Calculated properties

| Compound | Space group | System | Functional | Average volume per atom [A^3/atom] |
|---|---|---|---|---|
| Ru8Ti | I4/mmm | - | GFN1-xTB (tight binding) | 14.3 |
| Pt5W | P-62m | pressure: 3 GPa | HSE12s | 14.9 |